Simulation summary

DFT-r2SCAN run on Hf2AgAu (Pmma, no. 51) finished: interband ε2 (0.5 eV) = 14, interband ε2 (0.75 eV) = 7.5, interband ε2 (1 eV) = 13, interband ε2 (1.25 eV) = 21, interband ε2 (1.5 eV) = 23, interband ε2 (2 eV) = 19
DFT-r2SCAN run on Zr2CrFe3 (P63/mmc) finished: interband ε2 (0.5 eV) = 88, interband ε2 (0.75 eV) = 60, interband ε2 (1 eV) = 55, interband ε2 (1.25 eV) = 48, interband ε2 (1.5 eV) = 35, interband ε2 (2 eV) = 26
DFT-r2SCAN run on LaYCo (P21/m, no. 11) finished: interband ε2 (3 eV) = 15, interband ε2 (5 eV) = 5.2
DFT-r2SCAN run on YAg6Ga2 (P4/mmm, no. 123) finished: interband ε2 (0.5 eV) = 105, interband ε2 (0.75 eV) = 65, interband ε2 (1 eV) = 41, interband ε2 (1.25 eV) = 23, interband ε2 (1.5 eV) = 19, interband ε2 (2 eV) = 10